* orthorhombic MnBrCl (space group #31): r2SCAN+U+rVV10 atomic volume 24.2 Å³ per atom